Calculated properties

r²SCAN predicts that Ag15In4Sn (P4/mmm) has a formation energy of -0.03 eV/atom.